DFT results

NiPd2 (space group C2/m) (at p = 16 GPa) was studied in r²SCAN, where its DOS near E_F (about ±0.2 eV) equals 0.802 states/eV per atom, its spin polarization near the Fermi level equals -67.26 % and its maximum atom-resolved spin moment equals 1.047 Bohr magnetons.